AsGa5Sb4 (#119) by AM05 → unit cell volume 560.6 Å³, number of formula units Z 2
rocksalt hafnium mononitride by MS-B86bl → unit cell volume 92.10 Å³, number of formula units Z 4, volume per atom 11.51 Å³
manganese germanium nitride (#122) by r2SCAN → unit cell volume (16 atoms) 187.5 Å³
arsenic (#12) by HSE06 → unit cell volume (2 atoms) 39.06 Å³, volume per atom 19.53 Å³
AsBrO (#5) by r2SCAN+D4 → unit cell volume (36 atoms) 972.0 Å³
As4GaIn3 (#215) by PBE → unit cell volume 224.8 Å³, number of formula units Z 1
strontium sulphate (#63) by r2SCAN → unit cell volume 349.0 Å³, number of atoms in the cell 24, volume per atom 14.54 Å³
AlMoTi2 (#225) by PBE → unit cell volume 256.5 Å³, number of formula units Z 4
Ca2PtAu (P21/m) by SevenNet-l3i5 (machine-learned potential) → unit cell volume 195.4 Å³, number of formula units Z 2
Cs4Sn4Br5Cl7 (Pm) by PET-OMAD-S+D3(BJ) (machine-learned potential) → unit cell volume (20 atoms) 614.2 Å³
rocksalt silver(I) bromide by GFN1-xTB (tight binding) → unit cell volume 201.1 Å³, number of formula units Z 4
cubic calcium tin oxide by PBEsol → unit cell volume (5 atoms) 64.75 Å³, volume per atom 12.95 Å³
lithium manganese orthosilicate (#42) by MACE-MPA-0 (machine-learned potential) → unit cell volume (Z = 4) 347.5 Å³, volume per atom 10.86 Å³
BiNbSi (#129) by PET-OMat-S (machine-learned potential) → unit cell volume (6 atoms) 119.6 Å³
FeKSe2 (#15) by PBEsol → unit cell volume (Z = 4) 410.5 Å³
CGaNi3 (#221) by r2SCAN → unit cell volume (5 atoms) 52.55 Å³
IIrSe (#62) by r2SCAN+rVV10 → unit cell volume (12 atoms) 299.4 Å³
Ag3Ca2Ga (#166) by HSE06 → unit cell volume (hexagonal axes) 399.0 Å³, number of atoms in the cell 18
CoNi (#74) by MACE-MPA-0 (machine-learned potential) → unit cell volume 175.4 Å³, number of formula units Z 8, volume per atom 10.96 Å³
triclinic disilver dimolybdate by r2SCAN+rVV10 → unit cell volume 289.2 Å³, number of atoms in the cell 22
C4HfV3 (#221) by r2SCAN → unit cell volume 79.12 Å³, number of formula units Z 1
ordered TlAlPSb0.25As0.75 (#156) by PBE → unit cell volume (16 atoms) 428.0 Å³
vanadia (#166) by r2SCAN+SOC (remark: doubtful: it relaxed to a cell whose proportions differ from the given one's by over 8%) → unit cell volume (hexagonal axes) 328.3 Å³, number of atoms in the cell 21, volume per atom 15.63 Å³
MoIrSi (Pnma) by r2SCAN → unit cell volume 170.0 Å³, number of atoms in the cell 12